Computed values

compound & symmetry & system & method & remark & formation energy with Fermi level at valence band top (charge 0) [eV] & formation energy with Fermi level at valence band top (charge -1) [eV] \\
\hline
orthorhombic ZnSnAsP & No. 24 & v_P, in the growth that favours it most & r²SCAN with HSE06 band edges & further charges may be stable & 1.35 & 2.05 \\